Simulation summary

## MoCoPt$_{2}$ [P4/mmm, no. 123]
DFT (LDA) results
magnetic moment: 0.64 μB per formula unit

## CsLaMnSe$_{3}$ [Cmcm, no. 63]
r2SCAN+rVV10 results
magnetic moment: 0.00 μB per formula unit

## Fe$_{2}$P$_{2}$O$_{7}$ [P-1, no. 2]
r2SCAN+U results
magnetic moment: 0.00 μB per formula unit

## MgMnTaO$_{6}$ [P4$_{2}$nm, no. 102]
r2SCAN+U results
magnetic moment: 2.00 μB per formula unit

## Ca2Cu5Co4AuGe4O24 [P222]
DFT (r2SCAN) results
magnetic moment: 2.0 μB per formula unit

## FeNi3B2 [Fmm2]
DFT (PBE) results
magnetic moment: 2.08 μB per formula unit

## YTiAu$_{2}$Ge$_{2}$ [P3m1, no. 156]
DFT (r2SCAN) results
remark: another spin order may be lower
magnetic moment: 1.18 μB per formula unit

## VCr$_{2}$AlB$_{4}$ [Pmmm, no. 47]
DFT (PBEsol) results
magnetic moment: 0.00 μB per formula unit

## Ti4CoCu8Al3 [P4/mmm]
optB88-vdW results
remark: another spin order may be lower
magnetic moment: 3.94 μB per formula unit

## CaMn$_{2}$O$_{4}$ [Ama2, no. 40]
r2SCAN+rVV10 results
magnetic moment: 0.00 μB per formula unit

## CsHg$_{2}$ScCl$_{6}$ [Cm, no. 8]
r2SCAN+rVV10 results
magnetic moment: 0.00 μB per formula unit

## PdGaAl [F-43m, no. 216]
DFT (r2SCAN) results
magnetic moment: 0.00 μB per formula unit

## Sc$_{2}$PdSi$_{3}$ [Pmmn, no. 59]
DFT (r2SCAN) results
magnetic moment: 0.00 μB per formula unit

## Sr$_{9}$Y$_{2}$O$_{12}$ [P-3m1, no. 164]
r2SCAN+rVV10 results
magnetic moment: 0.00 μB per formula unit

## YZrIrO$_{6}$ [Pna2$_{1}$, no. 33]
DFT (r2SCAN) results
magnetic moment: 0.00 μB per formula unit

## MoInO$_{4}$ [P2$_{1}$/c, no. 14]
TASK results
magnetic moment: 1.00 μB per formula unit

## MoO$_{3}$-II [P2$_{1}$/m, no. 11]
rev-vdW-DF2 results
magnetic moment: 0.00 μB per formula unit

## TcCoAl$_{4}$ [F222, no. 22]
DFT (r2SCAN) results
magnetic moment: 0.00 μB per formula unit

## Sc$_{2}$Fe$_{9}$Ga$_{4}$Si$_{2}$ [R-3m, no. 166]
DFT (r2SCAN) results
magnetic moment: 7.34 μB per formula unit

## Ti3Ir2CoAl3 [P-62m]
r2SCAN+rVV10 results
magnetic moment: 0.46 μB per formula unit

## Hf$_{2}$Zr$_{3}$N [R-3m, no. 166]
DFT (r2SCAN) results
magnetic moment: 0.00 μB per formula unit

## PaNiAg$_{4}$ [P2/m, no. 10]
DFT (r2SCAN) results
remark: the magnetic order is undecided
magnetic moment: 0.1 μB per formula unit

## TlSrPb$_{2}$SnV$_{3}$O$_{12}$ [P-1, no. 2]
DFT (r2SCAN) results
magnetic moment: 0.00 μB per formula unit

## NiF$_{3}$ [R-3, no. 148]
MS0 results
magnetic moment: 1.0 μB per formula unit